{"formula": "HgZn2Se3", "sg": "Cc", "case": "bands: hse06, direction: fastest, kelvin: 300, field: 100, length: 50, deformation: 2", "xc": "ensemble Monte Carlo (on r2SCAN's valleys corrected by HSE06, with an input set by hand)", "remark": "with an input chosen by hand", "electron v_avg from x = 0 to 50 nm under an applied field of 100 kV/cm [10⁷ cm/s]": 3.96, "electron drift mobility in the field direction from Monte Carlo simulation [cm²/(V s)]": 1100}